First-principles data

| Crystal | Symmetry | Method | Cell volume V (Z = 4) [Å³] |
|---|---|---|---|
| Y6Al2N | Fm-3m | PET-MAD-S 1.6 (machine-learned potential) | 888.4 |